Simulation summary

Al1 Co6 Ti1 (P4/mmm, no. 123) by r²SCAN → magnetisation μ_0M 0.92 T, Fermi-level spin polarization -59 %
Co1 Fe5 V6 (Immm, no. 71) by r²SCAN → magnetisation μ_0M 0.12 T, Fermi-level spin polarization 23 %
Bi1 O10 V5 (P1, no. 1) by r2SCAN+U → magnetisation μ_0M 0.45 T
Ba3 Ca4 Sr2 (C2/m, no. 12) by r²SCAN → magnetisation μ_0M 0.025 T, Fermi-level spin polarization 0.0 %
Li2CaLuF8 (I-4) by r²SCAN → magnetisation μ_0M 0.083 T, Fermi-level spin polarization -100 %
Co1 Ga1 Ir1 Ni1 (F-43m, no. 216) by r²SCAN → magnetisation μ_0M 0.63 T, Fermi-level spin polarization -32 %
La2ScGe2 (P4/mbm) by r²SCAN → magnetisation μ_0M 0.050 T, Fermi-level spin polarization 13 %
Fe1 Pd2 (P-3m1, no. 164) by r²SCAN → magnetisation μ_0M 1.04 T, Fermi-level spin polarization -62 %
Cl5 In1 Np1 (C2/c, no. 15) by r2SCAN+U → magnetisation μ_0M 0.14 T
Cl2 Cu3 Se2 (P2/m, no. 10) by r²SCAN → magnetisation μ_0M 0.028 T, Fermi-level spin polarization -26 %
O8 Pu1 Rb3 V2 (P-3m1, no. 164) by r2SCAN+U → magnetisation μ_0M 0.23 T
Gd1 Li1 Pt4 (F-43m, no. 216) by r²SCAN → magnetisation μ_0M 0.79 T, Fermi-level spin polarization 14 %
Br1 Cl1 Co2 Se2 (Pmm2, no. 25) by r2SCAN+rVV10 → magnetisation μ_0M 0.006 T, Fermi-level spin polarization 49 %
C8H22CeCl3O3 (P-1, no. 2) by r2SCAN+rVV10 → magnetisation μ_0M 0.031 T
Np1 Pb2 Te6 Tl3 (C2/m, no. 12) by r2SCAN+rVV10 → magnetisation μ_0M 0.085 T
Cs2 La1 Np3 O12 (R-3m, no. 166) by r²SCAN → magnetisation μ_0M 0.020 T, Fermi-level spin polarization 34 %
Be1 Cs2 S4 V1 (Fddd, no. 70) by r2SCAN+rVV10 → magnetisation μ_0M 0.051 T, Fermi-level spin polarization 100 %
S4 Sc2 U1 (Cmcm, no. 63) by r²SCAN → magnetisation μ_0M 0.24 T, Fermi-level spin polarization 8 %
Cl9 K1 Mn2 Rb3 (P-3m1, no. 164) by r2SCAN+U+rVV10 → magnetisation μ_0M 0.25 T, Fermi-level spin polarization 100 %
Mn2 Na3 Sc1 Se6 (C2/m, no. 12) by r²SCAN → magnetisation μ_0M 0.35 T, Fermi-level spin polarization 100 %
Fe3 Mn1 Ti2 (P63/mmc, no. 194) by r²SCAN → magnetisation μ_0M 1.00 T, Fermi-level spin polarization 32 %
Ba2SrMg (P4/mmm) by r²SCAN → magnetisation μ_0M 0.022 T, Fermi-level spin polarization -15 %
Cr1 Fe5 V6 (Immm, no. 71) by r²SCAN → magnetisation μ_0M 0.26 T, Fermi-level spin polarization 40 %
Cr1 O7 Rb1 V2 (P2/c, no. 13) by r2SCAN+U → magnetisation μ_0M 0.25 T
Ca1 Cu1 Ge1 (P63/mmc, no. 194) by r²SCAN → magnetisation μ_0M 0.062 T, Fermi-level spin polarization -47 %
Pa1 Rb4 S8 Y3 (R-3m, no. 166) by r2SCAN+rVV10 → magnetisation μ_0M 0.044 T, Fermi-level spin polarization 69 %
Br4 Cs2 Eu1 (I4/mmm, no. 139) by r2SCAN+rVV10 → magnetisation μ_0M 0.27 T
Ti2CrPt (P4/mmm) by r²SCAN → magnetisation μ_0M 0.080 T, Fermi-level spin polarization -51 %
K1 Li1 O3 Pu1 (P21/m, no. 11) by r²SCAN → magnetisation μ_0M 0.49 T
Fe3 H6 K1 O14 S2 (R-3m, no. 166) by r2SCAN+U → magnetisation μ_0M 0.22 T
Ba1 Cs1 Np1 O4 (I4mm, no. 107) by r2SCAN+U → magnetisation μ_0M 0.17 T
Bi10 Sr11 (I4/mmm, no. 139) by r2SCAN+rVV10 → magnetisation μ_0M 0.012 T, Fermi-level spin polarization 13 %